Simulation summary

At the G₀W₀@r2SCAN level, orthorhombic BaSi₆ON₈ (Pnnm, No. 58) (gap: G0W0, wavelength: 589, thickness: 500) shows a calculated G0W0 band gap to which the spectrum is shifted of 5.66 eV.